Simulation summary

Q: What does r2SCAN give for MgPtSn (No. 62)?
A: The formation energy relative to the convex hull is 92 meV atom⁻¹, the atomisation energy per atom is 4.19 eV/atom, the DOS at EF is 0.25 per eV per atom, the γ_band is 1.77 mJ/(mol K²), the density ρ is 9.57 g/cm^3 and the heat of formation with spin-orbit effects included is -0.615 eV/atom.

Q: What does PBEsol+DMFT give for ZrNi₂Te₃ (No. 11)?
A: The electronic heat capacity coefficient is 19.788 mJ/(mol K²).

Task: estimate the r2SCAN result for BaCaAg₂Zn₂ (No. 164).
Answer: formation energy relative to the convex hull 32 meV atom⁻¹, atomisation energy per atom 2.41 eV/atom, DOS at EF 0.60 per eV per atom, γ_band 8.52 mJ/(mol K²) and density ρ 5.69 g/cm^3

Q: What does r2SCAN+rVV10 give for a-Al₀.₄Si₀.₃Y₀.₃Ox (remark: a learned potential made the glass)?
A: The vibrational entropy at room temperature is 1.90 k_B per atom and the energy of zero-point motion is 86.8 meV atom⁻¹.

Task: estimate the PBEsol+DMFT result for FeGaAl (No. 107) (at 6 GPa).
Answer: electronic heat capacity coefficient 1.176 mJ/(mol K²)

Task: estimate the r2SCAN result for LaNbO4 (I41/a).
Answer: vibrational entropy at 50 K 10.8 J/(mol K), vibrational entropy at 100 K 37.2 J/(mol K), vibrational entropy at 200 K 90.0 J/(mol K), vibrational entropy at 298 K 133.2 J/(mol K), vibrational entropy at 600 K 223.2 J/(mol K) and vibrational entropy at 1000 K 296.4 J/(mol K)

Q: What does PBEsol+DMFT give for TiCrAs (P-62m)?
A: The electronic heat capacity coefficient is 5.028 mJ/(mol K²).

Task: estimate the r2SCAN result for ScMg4Pt5 (P4/mmm).
Answer: formation energy relative to the convex hull 15 meV atom⁻¹, atomisation energy per atom 4.92 eV/atom, DOS at EF 0.27 per eV per atom, γ_band 6.3 mJ/(mol K²), density ρ 11.62 g/cm^3 and heat of formation with spin-orbit effects included -0.949 eV/atom

Task: estimate the r2SCAN result for Sr₂PtCmO₆ (No. 14).
Answer: formation energy relative to the convex hull 0.0 meV atom⁻¹, atomisation energy per atom 5.41 eV/atom, DOS at EF 0.69 per eV per atom, γ_band 1.96 ×10⁻⁴ k_B/K per atom, density ρ 8.40 g/cm^3 and M_tot 6 μB per formula unit

Q: What does PBEsol+DMFT give for CaPd₂GeAs (No. 42)?
A: The electronic heat capacity coefficient is 4.575 mJ/(mol K²).

Q: What does r2SCAN give for ErMn6Sn6 (P6/mmm)?
A: The formation energy relative to the convex hull is 1 meV atom⁻¹, the DOS at EF is 0.52 per eV per atom, the γ_band is 15.9 mJ/(mol K²), the density ρ is 8.06 g/cm^3, the net magnetic moment excluding 4f moments is 0.00 μB per formula unit and the heat of formation with spin-orbit effects included is -0.182 eV/atom.

Q: What does r2SCAN give for Co₂ZrGa (No. 194)?
A: The formation energy relative to the convex hull is 103 meV atom⁻¹, the atomisation energy per atom is 4.83 eV/atom, the DOS at EF is 0.57 per eV per atom, the γ_band is 5.40 mJ/(mol K²) and the density ρ is 7.85 g/cm^3.

Experimentally, Cu3AsS4 (phase not stated) has a heat capacity of 201 J/(mol K) (298 K).
Q: What does r2SCAN give for Cu₃AsS₄ (No. 215)?
A: The Cv (T = 50 K) is 53.6 J/(mol K), the Cv (T = 100 K) is 112.0 J/(mol K), the Cv (T = 200 K) is 166.4 J/(mol K), the Cv (T = 298 K) is 183.2 J/(mol K), the Cv (T = 600 K) is 195.2 J/(mol K) and the Cv (T = 1000 K) is 197.6 J/(mol K).

Task: estimate the PBEsol+DMFT result for Ti5N4 (I4/m).
Answer: electronic heat capacity coefficient 14.562 mJ/(mol K²)

Task: estimate the r2SCAN result for Ti₂ZnC MAX phase.
Answer: formation energy relative to the convex hull 62 meV atom⁻¹, atomisation energy per atom 5.23 eV/atom, DOS at EF 0.51 per eV per atom, γ_band 4.84 mJ/(mol K²) and density ρ 5.25 g/cm^3

Task: estimate the r2SCAN result for Y₂Rh₄GaGe₃ (No. 115).
Answer: formation energy relative to the convex hull 24 meV atom⁻¹, atomisation energy per atom 5.37 eV/atom, DOS at EF 0.65 per eV per atom, γ_band 15.3 mJ/(mol K²) and density ρ 8.32 g/cm^3

Task: estimate the r2SCAN result for SrMo₆Se₄S₄ (No. 1).
Answer: formation energy relative to the convex hull 0.0 meV atom⁻¹, atomisation energy per atom 4.80 eV/atom, DOS at EF 0.20 per eV per atom, γ_band 7.0 mJ/(mol K²) and density ρ 5.94 g/cm^3

Q: What does PET-OMAD-S (machine-learned potential) give for CaCd₂C₃N₆ (No. 12)?
A: The orientation-averaged linear thermal expansion coefficient αL(300 K) is 10.14 ×10⁻⁶ K⁻¹, the overall Grueneisen parameter (T = 300 K) is 1.077, the heat capacity Cp at room temperature is 212.2 J/(mol K) and the S(298.15 K) is 248.5 J/(mol K).

Q: What does r2SCAN+rVV10 give for a-Ge–As–Se (40 at.% Ge, 22 at.% As and 38 at.% Se) (remark: a learned potential made the glass)?
A: The vibrational entropy at room temperature is 4.63 k_B per atom and the energy of zero-point motion is 27.9 meV atom⁻¹.

Q: What does PBEsol+DMFT give for Co₆Ru (No. 12)?
A: The electronic heat capacity coefficient is 82.32 mJ/(mol K²).

Q: What does PBEsol+DMFT give for PtCo₃Si₄ (No. 146)?
A: The electronic heat capacity coefficient is 10.904 mJ/(mol K²).

Task: estimate the r2SCAN result for B19 VPt (Pmma).
Answer: lowest zone-center optical phonon frequency (negative if imaginary) 81.70 cm-1, orientation-averaged linear thermal expansion coefficient αL(300 K) 8.656 ×10⁻⁶ K⁻¹, overall Grueneisen parameter (T = 300 K) 2.373, heat capacity Cp at room temperature 49.14 J/(mol K) and S(298.15 K) 65.76 J/(mol K)

Q: What does PBEsol+DMFT give for Pd₂PtF₉ (No. 150)?
A: The electronic heat capacity coefficient is 30.97 mJ/(mol K²).

Q: What does r2SCAN give for Y₂NiGa (No. 123)?
A: The formation energy relative to the convex hull is 87 meV atom⁻¹, the atomisation energy per atom is 4.42 eV/atom, the DOS at EF is 0.49 per eV per atom, the γ_band is 4.64 mJ/(mol K²) and the density ρ is 6.05 g/cm^3.

Task: estimate the r2SCAN result for MnCo₃ (No. 123).
Answer: formation energy relative to the convex hull 3 meV atom⁻¹, atomisation energy per atom 4.46 eV/atom, DOS at EF 0.69 per eV per atom, γ_band 6.48 mJ/(mol K²) and density ρ 8.30 g/cm^3

Q: What does r2SCAN+U give for BaNiCr₂O₈ (No. 148)?
A: The vibrational entropy at 50 K is 22 J/(mol K), the vibrational entropy at 100 K is 72 J/(mol K), the vibrational entropy at 200 K is 172 J/(mol K), the vibrational entropy at 298 K is 251 J/(mol K), the vibrational entropy at 600 K is 424 J/(mol K) and the vibrational entropy at 1000 K is 566 J/(mol K).

Q: What does PBEsol+DMFT give for HfVSe₃Te (No. 156)?
A: The electronic heat capacity coefficient is 35.298 mJ/(mol K²).

Task: estimate the PBEsol+DMFT at 600 K with a fixed double counting result for HfFeSb (No. 62).
Answer: magnetic-ion share of the DMFT DOS at the gap edge where that share is smaller (0 if gapless or if a wide band sets the gap) 0.00 % and electronic heat capacity coefficient by DMFT 18.6 mJ/(mol K²)

When ErAl3 (Pm-3m) is measured, the density is 5.498 g/cm³ (X-ray density).
Q: What does r2SCAN give for ErAl3 (Pm-3m)?
A: The formation energy relative to the convex hull is 0.0 meV atom⁻¹, the DOS at EF is 0.27 per eV per atom, the γ_band is 2.60 mJ/(mol K²) and the density ρ is 5.54 g/cm^3.

Task: estimate the r2SCAN result for Pd₂PtCu₉ (No. 123).
Answer: formation energy relative to the convex hull 2 meV atom⁻¹, atomisation energy per atom 4.20 eV/atom, DOS at EF 0.38 per eV per atom, γ_band 10.8 mJ/(mol K²), density ρ 10.91 g/cm^3 and heat of formation with spin-orbit effects included -0.115 eV/atom

Q: What does r2SCAN give for Ca₈P₅Se (No. 82)?
A: The formation energy relative to the convex hull is 32 meV atom⁻¹, the atomisation energy per atom is 4.03 eV/atom, the DOS at EF is 0.48 per eV per atom, the γ_band is 15.8 mJ/(mol K²) and the density ρ is 2.76 g/cm^3.

Q: What does PBEsol+DMFT give for ZrNi₂P₂ (No. 139)?
A: The electronic heat capacity coefficient is 4.180 mJ/(mol K²).